Computed values

* IrSi29N40 [P1]: r²SCAN V/N 10.5 A^3/atom
* Sr3CaO4 [Cmmm], V on Ca's site: r2SCAN with HSE06 band edges emission linewidth at room temperature for hole capture by the +1 charge state 0.69 eV